Computed values

r2SCAN predicts that VMo<sub>2</sub>Cr<sub>6</sub> (space group C2/m, no. 12) has a zz component of the V electric-field-gradient tensor in its principal axis system of 1.29 ×10²¹ V/m², a quadrupole asymmetry parameter for vanadium of 0.31, an absolute value of eQV_zz/h at the vanadium nucleus of 1.62 MHz, a highest-frequency V NQR line of 0.343 MHz, a zz component of the Mo electric-field-gradient tensor in its principal axis system of -1.49 ×10²¹ V/m² and a quadrupole asymmetry parameter for molybdenum of 0.43.
r2SCAN with HSE06 band edges predicts that Be replacing Al in Rh2O3(II)-type aluminum(III) oxide (remark: further charges may be stable) has a full width at half maximum of the emission band at 300 K for electron capture at charge 0 of 0.85 eV.
r2SCAN+rVV10 gives Ba<sub>2</sub>LaAlTe<sub>5</sub>(100) (space group Cmc2<sub>1</sub>, no. 36) (outermost layer half a layer of Ba<sub>2</sub>LaAlTe<sub>5</sub>, subsurface Ba<sub>2</sub>LaAlTe<sub>5</sub>) a filled surface-state level above E<sub>v</sub> of 0.18 eV and a half the trace of the surface stress tensor (tensile positive) of 0.2 N/m.
r2SCAN predicts that ScAuGa (space group Pnma, no. 62) has a reflection dip wavelength λ<sub>dip</sub> of 420 nm and a reflectivity at the dip of 41 %.
MACE-MPA-0 (machine-learned potential) predicts that ordered PuSe<sub>0.25</sub>S<sub>0.75</sub> (space group Pm-3m, no. 221) has a Hill shear modulus of 47.82 GPa, a Hill Young's modulus E<sub>H</sub> of 118.2 GPa, a highest zone-center phonon frequency of the computed cell of 233.7 cm⁻¹, a mixing enthalpy with respect to Fm-3m PuSe and Fm-3m PuS of 20.17 meV atom⁻¹, a Poisson's ratio ν<sub>H</sub> in the Hill approximation of 0.236 and a longitudinal acoustic velocity (polycrystalline average) of 3.632 km s⁻¹.
r2SCAN with HSE06 band edges predicts that F on O's site in calcite-type InBO3 (space group R-3c) (in the growth that favours it most) (remark: further charges may be stable) has a formation energy (E<sub>F</sub> = E<sub>g</sub>/2) of -0.12 eV.
PBEsol predicts that CaAuN (space group P42/mmc) (remark: without LO-TO splitting) has a maximum zone-center phonon frequency (no LO-TO splitting) of 785 cm⁻¹.
LDA predicts that Pb replacing Sc in AlB2-type scandium diboride (space group P6/mmm, no. 191) (substituted fraction x = 1/8) (remark: doubtful: it includes the strain energy of another functional's geometry) has a ΔE<sub>sub</sub> of 6.0 eV.
r2SCAN gives YSc<sub>2</sub>RhGa<sub>3</sub>Ge<sub>2</sub> (space group Amm2, no. 38) a zz component of the Rh electric-field-gradient tensor in its principal axis system of 3.47 ×10²¹ V/m², a quadrupole asymmetry parameter for rhodium of 0.70, a zz component of the Ge electric-field-gradient tensor in its principal axis system of -9.36 ×10²¹ V/m², a quadrupole asymmetry parameter for germanium of 0.20, an absolute value of eQV_zz/h at the germanium nucleus of 44.4 MHz and a highest-frequency Ge NQR line of 7.37 MHz.
r2SCAN gives GdYbV2O8 (space group I-4m2) an E<sub>f</sub> of -3.2 eV/atom.
r2SCAN+U+rVV10 predicts that WHBr<sub>6</sub> (space group P-1, no. 2) has an E<sub>f</sub> of -0.4 eV/atom.
r2SCAN predicts that Zr<sub>2</sub>CuAs (space group Amm2, no. 38) has a R(450 nm) of 48 %, a R(550 nm) of 46 %, a R(633 nm) of 44 % and a R(650 nm) of 44 %.
r2SCAN+SOC gives hole carriers in cubic spinel cadmium indium oxide (remark: The undoped crystal's own electrons and holes change the coefficient by 10 μV/K or more up to 10¹⁸ per cm³ at 900 K, and the second set's often at heavier doping and lower temperature too. Those values hang on the gap, and on giving electrons and holes the same relaxation time. r2SCAN usually makes a gap too narrow. HSE06 gives these bands a gap of 2.53 eV; The holes are so heavy that they may hop rather than move in bands, which the calculation assumes) a maximum PF/τ at 300 K of 31 ×10¹⁰ W/(m K² s), a maximum PF/τ at 600 K of 39 ×10¹⁰ W/(m K² s) and a maximum PF/τ at 900 K of 48 ×10¹⁰ W/(m K² s).
r2SCAN predicts that CaLaPt<sub>2</sub>Zn<sub>2</sub> (space group P-3m1, no. 164) has a bare intraband plasma frequency ħω_p of 4.44 eV, an unscreened plasma energy (minimum over polarisation directions) of 3.57 eV, a lowest plasmon energy ħω_pl of 11.77 eV, a −ε<sub>1</sub>/ε<sub>2</sub> at 633 nm of 0.64, a solar absorptance of an opaque sample of 40 % and a daylight transmittance of a 10 nm film of 38 %.
r2SCAN predicts that rubidium scandium double tungstate (space group P-3m1, no. 164) has an energy above the convex hull of 6 meV atom⁻¹, an energy of cohesion of 6.31 eV/atom, a crystal density of 4.68 g/cm³ and a formation enthalpy with spin-orbit coupling of -2.685 eV/atom.
PBEsol gives TiGeSi (space group F222, no. 22) a λ of 0.288 and an electronic mean free path ℓ at 300 K of 11.27 nm.
r2SCAN gives CrNi<sub>2</sub>Al<sub>3</sub> (space group P4/mmm, no. 123) (+2% biaxial strain parallel to (001), zero out-of-plane strain) (remark: not the ground state) a N(E) within ~0.4 eV of E<sub>F</sub> of 0.481 states/eV per atom, a highest spin moment of any atom of 2.850 Bohr magnetons, a strain energy per atom of 9.859 meV atom⁻¹ and an avg. in-plane stress (+ = tension) of 6.055 GPa.
r2SCAN+U shifted to the HSE06 gap predicts that LiYMo<sub>3</sub>O<sub>8</sub> (space group P3m1, no. 156) has an ordinary index n<sub>o</sub> at 589 nm (E ⊥ c) of 2.48 and a refractive index at 589 nm for light polarized along c of 2.25.
HSE06 gives a neutral vacancy on the Ta sublattice (14-fold site) in Ta<sub>3</sub>W<sub>4</sub> (space group I4/mmm, no. 139) (simulation box of 35 atoms) a N(E) within ~0.4 eV of E<sub>F</sub> of 0.531 states/eV per atom.
r2SCAN gives VW<sub>2</sub>MnB<sub>4</sub> (space group Pmm2, no. 25) a Re ε<sub>r</sub> at 633 nm wavelength of 0.96 and an imaginary part of the dielectric function at 633 nm of 23.
r2SCAN gives Hf3NbZn2 (space group P4/mmm) an ε<sub>2</sub>^inter(3 eV) of 17 and an ε<sub>2</sub>^inter(5 eV) of 12.
r2SCAN gives V2CoRh9 (space group P4/mmm) a partial DOS of V 3d states at E<sub>F</sub> per eV and V atom of 0.61, a partial DOS of Co 3d states at E<sub>F</sub> per eV and Co atom of 1.03 and a partial DOS of Rh 4d states at E<sub>F</sub> per eV and Rh atom of 0.61.
r2SCAN+rVV10 predicts that Cd2GeCl6 (space group P-31m) has an energy above the convex hull of 36 meV atom⁻¹, an energy of cohesion of 2.86 eV/atom and a crystal density of 3.77 g/cm³.
HSE06+SOC gives the junction between In<sub>0.125</sub>Al<sub>0.75</sub>Ga<sub>0.125</sub>N and AlN, pseudomorphic on AlN(10−10) (remark: this method failed a lab check: barrier for holes) a valence band lineup (In<sub>0.125</sub>Al<sub>0.75</sub>Ga<sub>0.125</sub>N measured from AlN) of 0.477 eV.